First-principles data

crystal, symmetry, system, method, Sommerfeld coefficient γ [mJ/(mol K²)]
CaGaRh2Si, I4mm, pressure: 15 GPa, PBEsol+DMFT, 4.420